Computed values

formula & symmetry & case & experimental value & method & remark & result \\
\hline
rhombohedral zinc platinum fluoride ZnPtF₆ & R3̄, rhombohedral & oxygen on the fluorine site & - & r²SCAN with HSE06 band edges & - & unpaired electrons (charge +1) 2; unpaired electrons (charge 0) 1; unpaired electrons (charge -1) 0.00 \\
orthorhombic perovskite ZnNaF₃ & - & - & - & DFT-r2SCAN & - & electrons per atom (filled shells, Zn 3d) 10; band centre from the valence band top (filled shells, Zn 3d) -3.13 eV; electrons per atom (filled shells, F 2p) 5.8; band centre from the valence band top (filled shells, F 2p) -2.76 eV \\
orthorhombic barium copper indium selenide BaCuInSe₃ & Cmcm, orthorhombic & - & - & r²SCAN+SOC & - & valence spin splitting 0.00 meV; valence spin splitting coefficient α 0.00 eV Å; conduction spin splitting 0.00 meV; conduction spin splitting coefficient α 0.00 eV Å \\
Ni & I4/mmm & - & Ni (cubic close-packed, Fm-3m): density 8.902 g/cm³ (298 K) & DFT-r2SCAN & elastically unstable & density 9.18 g/cm³ \\
CeCo4B4-type Rh₄DyB₄ & - & - & - & DFT-r2SCAN & - & field gradient Vzz (Rh) -3.03 ×10²¹ V/m²; field gradient's asymmetry (Rh) 0.53; field gradient Vzz (B) -0.42 ×10²¹ V/m²; field gradient's asymmetry (B) 0.48; quadrupole coupling size (B) 0.414 MHz; highest NQR line (B) 0.215 MHz \\
monoclinic Cd₂P₂O₇ & C2/m, monoclinic & - & - & DFT-HSE06 & - & calculated least direct gap 5.55 eV \\
hexagonal intermetallic HfTi₅ & P6̄2m, hexagonal & - & - & DFT-r2SCAN & - & absorption of a small sphere in water (400 to 700 nm) 12 μm²/μm³; absorption of a small sphere in water (700 to 1350 nm) 3.7 μm²/μm³ \\
K3AgO2 & Ibam & - & K3AgO2 (P212121): density 3.45 g/cm³ (single crystal) & DFT-r2SCAN & - & energy above hull 21 meV/atom; cohesive energy 2.90 eV/atom; density 3.50 g/cm³ \\